[r2SCAN+rVV10] Ba3TlBr (No. 11): shortest Ba–Br bond length = 3.42 Å, shortest Ba–Tl bond length = 3.48 Å
[r²SCAN] Hf3MnB7 (No. 63): shortest B–B distance = 1.74 Å, shortest Mn–B bond length = 2.20 Å, shortest Hf–B bond length = 2.46 Å
[r²SCAN] Y2IrPd (P4/mmm): shortest Y–Ir bond length = 2.96 Å, shortest Y–Pd bond length = 3.04 Å
[r²SCAN] Ca6MgNi (No. 166): shortest Ca–Ni bond length = 2.68 Å, shortest Ca–Mg bond length = 3.79 Å
[r2SCAN+U] Ba2Cu2F7 (P-1): shortest Cu–F bond length = 1.95 Å, shortest Ba–F bond length = 2.54 Å
[r2SCAN+rVV10] C13H14O3S2 (No. 4): shortest C–H bond length = 1.08 Å, shortest C–C distance = 1.37 Å, shortest O–S bond length = 1.43 Å, shortest C–O bond length = 1.46 Å, shortest C–S bond length = 1.71 Å
[r2SCAN+rVV10] C16H12Cl3FeN2O2 (No. 2): shortest H–C bond length = 1.08 Å, shortest N–C bond length = 1.28 Å, shortest C–O bond length = 1.31 Å, shortest C–C distance = 1.38 Å, shortest C–Cl bond length = 1.74 Å, shortest Fe–O bond length = 1.91 Å
[r2SCAN+rVV10] KCaNdCl6 (No. 163): shortest Ca–Cl bond length = 2.73 Å, shortest Nd–Cl bond length = 2.74 Å, shortest K–Cl bond length = 3.11 Å
[r²SCAN] HfFe2B2 (No. 139): shortest B–B distance = 1.77 Å, shortest Fe–B bond length = 2.20 Å, shortest Hf–B bond length = 2.54 Å
[r²SCAN] Nb2Mn4Zn3C3 (C2/c): shortest Mn–C bond length = 1.98 Å, shortest Nb–C bond length = 2.17 Å, shortest Zn–Zn distance = 2.56 Å
[r²SCAN] Ba3Zn2Si4 (C2/m): shortest Si–Si distance = 2.43 Å, shortest Zn–Si bond length = 2.43 Å, shortest Ba–Zn bond length = 3.44 Å, shortest Ba–Si bond length = 3.49 Å
[r²SCAN] YRh5 (No. 191): shortest Rh–Rh distance = 2.59 Å, shortest Y–Rh bond length = 2.99 Å
[r2SCAN+U] ScNpO3 (Pnma): shortest Sc–O bond length = 2.10 Å, shortest Np–O bond length = 2.33 Å
[r2SCAN+rVV10] Y6CTe3Se2 (No. 12): shortest Y–C bond length = 2.53 Å, shortest Y–Se bond length = 2.86 Å, shortest Y–Te bond length = 3.05 Å
[r²SCAN] Pd3S (Cmcm): shortest Pd–S bond length = 2.30 Å
[r²SCAN] YRuZn2 (No. 62): shortest Ru–Zn bond length = 2.52 Å, shortest Y–Ru bond length = 2.76 Å